formula & space group & method & energy above the convex hull [meV atom⁻¹] & cohesive energy [eV atom⁻¹] & N(E$_{F}$) [per eV per atom] & band-structure Sommerfeld coefficient γ$_{band}$ [mJ/(mol K²)] & ρ [g/cm3] \\
\hline
Mg$_{3}$InGa$_{8}$ & P3m1, trigonal & r2SCAN meta-GGA & 125 & 2.52 & 0.36 & 10.2 & 5.40 \\